r2SCAN+U+rVV10 predicts that PbMnCl6 (C2/c) has a centroid of the occupied Cl 3p PDOS (E_VBM = 0) of -1.72 eV.
r2SCAN+rVV10 predicts that Rb3LaBr6 (P21/c) has a centroid of the occupied Br 4p PDOS (E_VBM = 0) of -0.70 eV.
r2SCAN+rVV10 predicts that Fr2KInSb2 (Ibam) has a centroid of the occupied Sb 5s PDOS (E_VBM = 0) of -8.10 eV, an occupation n_5p per Sb atom of 4.2 and a centroid of the occupied Sb 5p PDOS (E_VBM = 0) of -1.06 eV.
r2SCAN+rVV10 predicts that Rb2Tl3AgBr6 (C2/m) has a centroid of the occupied Ag 4d PDOS (E_VBM = 0) of -2.04 eV, an occupation n_4p per Br atom of 5.5 and a centroid of the occupied Br 4p PDOS (E_VBM = 0) of -1.95 eV.